Computed values

Compound & Symmetry & Method & Result \\
\hline
film of F-43m GaSb (100) on P-3m1 SnS2 (0001) & - & r²SCAN+rVV10 & work of separation W_sep 0.29 J/m^2; shortest interfacial contact distance 2.48 Å; dipole potential step across the interface -0.66 eV \\
BaS2O7 & P-1 & hybrid DFT (HSE06) & optical dielectric constant 2.08; index of refraction (n) 1.44; birefringence 0.021; optical reflectivity at photon energies below Eg 0.033; electronic polarizability 12.0 Å³ per formula unit \\